| formula | symmetry | system | functional | lowest optical phonon at the zone centre (negative if imaginary) [cm⁻¹] |
|---|---|---|---|---|
| ScZrIn | P6$_{3}$/mmc | - | PET-OMat-S (machine-learned potential) | -32.38 |
| AlB2-type HfB2 | P6/mmm | +1.5% uniaxial strain along [11-20] | DFT-r2SCAN | 435.5 |
| TiTaHfAl$_{5}$ | P4/mmm | - | DFT-HSE06 | 113.2 |
| GdVO$_{4}$ | P4/nbm | - | CHGNet 0.3.0 (machine-learned potential) | 75.55 |